| Compound | Symmetry | Case | Method | Remark | Result |
|---|---|---|---|---|---|
| tetragonal Ba2Cu4Sn3Bi | P-4m2, no. 115 | -2% biaxial strain in the (100) plane | HSE06 | - | energy relative to the unstrained structure 6.479 meV/atom; average in-plane stress (tensile positive) -2.112 GPa |
| trigonal GeSi10C | P3m1, no. 156 | -2% biaxial strain in the (0001) plane | AM05 | - | energy relative to the unstrained structure 9.769 meV/atom; average in-plane stress (tensile positive) -4.316 GPa |
| Cr5Ge3C | P63/mcm | -3.6% uniaxial strain along [0001], other dimensions held | PBEsol | doubtful | energy relative to the unstrained structure 14.83 meV/atom |
| trigonal La2Y3LuO9 | P3m1, no. 156 | -3.6% uniaxial strain along [0001] | PBEsol | - | energy relative to the unstrained structure 6.458 meV/atom; tension-positive uniaxial stress -3.834 GPa |
| CH8N4O4Te | P-1 | -2% biaxial strain in the (100) plane | SevenNet-0+D3(BJ) (machine-learned potential) | - | energy relative to the unstrained structure 0.529 meV/atom; average in-plane stress (tensile positive) -0.468 GPa |
| Cd4S3Te | Cm | -0.5% uniaxial strain along [100] | PBEsol | - | energy relative to the unstrained structure 0.093 meV/atom; tension-positive uniaxial stress -0.220 GPa |
| Sc3Co2Ga | P4/mmm | -3.6% uniaxial strain along [001] | r2SCAN | doubtful | energy relative to the unstrained structure 7.715 meV/atom |
| GeSi5 | P3m1 | -1.5% biaxial strain in the (0001) plane | LDA | - | energy relative to the unstrained structure 6.344 meV/atom; average in-plane stress (tensile positive) -3.420 GPa |
| ScGa2Al2N5 | R3m | +0.5% biaxial strain in the (0001) plane | r2SCAN | - | energy relative to the unstrained structure 0.754 meV/atom; average in-plane stress (tensile positive) 2.069 GPa |
| rhombohedral ordered Hg0.2Zn0.8S0.2Se0.8 | R3m, no. 160 | +0.5% biaxial strain in the (10-10) plane | MACE-MPA-0 (machine-learned potential) | - | energy relative to the unstrained structure 0.363 meV/atom; average in-plane stress (tensile positive) 0.477 GPa |
| orthorhombic InNbO4 | Pnc2, no. 30 | -2.4% biaxial strain in the (001) plane | rMS-RPBEl | - | energy relative to the unstrained structure 12.34 meV/atom; average in-plane stress (tensile positive) -6.325 GPa |
| trigonal CdZn2SeTe2 | P3m1, no. 156 | -0.75% uniaxial strain along [11-20] | PBEsol | - | energy relative to the unstrained structure 0.299 meV/atom; tension-positive uniaxial stress -0.416 GPa |
| InSb-IV | Cmcm, no. 63 | +1.2% uniaxial strain along [001] | MACE-MPA-0 (machine-learned potential) | doubtful: it relaxed to a cell whose proportions differ from the given one's by over 8% | energy relative to the unstrained structure 0.306 meV/atom; tension-positive uniaxial stress 0.280 GPa |
| tetragonal WPt2Cu | P4/mmm, no. 123 | +0.75% biaxial strain in the (100) plane | EAM (force field) | - | energy relative to the unstrained structure 1.504 meV/atom; average in-plane stress (tensile positive) 2.170 GPa |
| ilmenite-type ZnTiO3 | R-3 | -1.2% biaxial strain in the (0001) plane | r2SCAN+D3(BJ)-ATM | - | energy relative to the unstrained structure 4.035 meV/atom; average in-plane stress (tensile positive) -5.304 GPa |
| Cd2ZnTe3 | P3m1 | +1% biaxial strain in the (0001) plane, other dimensions held | SevenNet-0 (machine-learned potential) | - | energy relative to the unstrained structure 1.666 meV/atom; average in-plane stress (tensile positive) 0.772 GPa |